Simulation summary

[r2SCAN+rVV10] Ta2Pt3S8 in #55: total magnetic moment = 0.00 μB per formula unit